Within DFT-PBEsol, K$_2$O$_6$TeTi (space group Fm$\bar{3}$m, #225) is found to have a shear modulus (Hill average) of 117.4 GPa, a Young's modulus (Hill average) of 284.9 GPa, an elastic constant C11 of 337.9 GPa, an elastic constant C12 of 79.79 GPa and an elastic constant C44 of 110.2 GPa.
TiCoPtAl (space group I-4m2) was studied in EAM (force field) (remark: doubtful: it relaxed to a cell whose proportions differ from the given one's by over 8%), where its shear modulus (Hill average) equals 52.93 GPa, its Young's modulus (Hill average) equals 144.3 GPa, its elastic constant C11 equals 215.7 GPa, its elastic constant C12 equals 154.6 GPa, its elastic constant C13 equals 156.7 GPa and its elastic constant C33 equals 218.5 GPa.